Computed values

When intermetallic NaHg in Fd-3m is calculated with DFT-r2SCAN, the unit-cell volume (16 atoms) is 379.4 Å³ and the volume per atom is 23.71 Å³.
We ran DFT-r2SCAN on Gd1 H1 O1 Se1 in P2<sub>1</sub>/m and found that its unit-cell volume is 139.0 Å³ and its number of formula units Z is 2.
When Ba1 Hf1 O6 Pb1 Zr1 in Pmmm is calculated with SevenNet-l3i5+D3(BJ) (machine-learned potential), the unit-cell volume is 146.6 Å³, the number of atoms in the cell is 10 and the volume per atom is 14.66 Å³.
We ran DFT-r2SCAN on N2 Te1 U2 in P-3m1 and found that its unit-cell volume is 97.55 Å³ and its number of formula units Z is 1.
We ran r²SCAN+rVV10 on the silver titanium niobium selenide Ag<sub>2</sub>TiNbSe<sub>4</sub> in Cm and found that its unit-cell volume (32 atoms) is 669.4 Å³ and its volume per atom is 20.92 Å³.
We ran DFT-r2SCAN on intermetallic V<sub>4</sub>W<sub>3</sub>Cr<sub>2</sub> in C2/m and found that its unit-cell volume is 245.9 Å³ and its number of atoms in the cell is 18.
When γ-MoC in P-6m2 is calculated with DFT (LDA), the unit-cell volume (2 atoms) is 19.89 Å³.
When the scandium nitride Sc<sub>3</sub>N in P6<sub>3</sub>/mcm is calculated with SevenNet-0 (machine-learned potential), the unit-cell volume (8 atoms) is 146.4 Å³.